Computed values

r²SCAN run on As1 O3 Sc1 (space group R3m) finished: density of states effective mass for electrons = 2.7 m0, CB effective density of states at 300 K = 1.1e+20 cm⁻³, energy of the next conduction band above the lowest one = 0.38 eV, effective mass of holes = 2.4 m0, hole DOS mass m_dh = 2.9 m0, N_V (300 K) = 1.2e+20 cm⁻³